Calculations on CsBa2Br5 in P21/c with an estimate of Eu²⁺'s light (r2SCAN+U ΔSCF and a learned potential's force constants) yield an estimated Stokes shift of Eu²⁺ of 0.15 eV and an estimated width of Eu²⁺'s emission band at 300 K of 146 meV.